Compound, Space group, System, Method, Volume [Å³/atom]
HfZr3Mo2Si4, Amm2, biaxially strained by +1% in the (001) plane, HSE06, 17.1
SnSi6C, Pm, biaxially strained by -2.25% in the (100) plane, r2SCAN+rVV10, 17.8
TaWCo3Cu, R3m, -, HSEsol, 12.7
PS3F, Pc, biaxially strained by +3.6% in the (100) plane, r2SCAN+D3(BJ), 23.3